1. a-Hf24Si9.3O66.7: r2SCAN+rVV10 (remark: a learned potential made the glass) lattice vibrational entropy at 300 K 2.24 k_B per atom, zero-point vibrational energy (ZPVE) 77.9 meV/atom
2. ZnBeO2 in Pna21: a learned potential, harmonic, at constant volume, on a structure that the potential relaxed and DFT didn't harmonic heat capacity at 298 K by a learned potential 64.8 J/(mol K)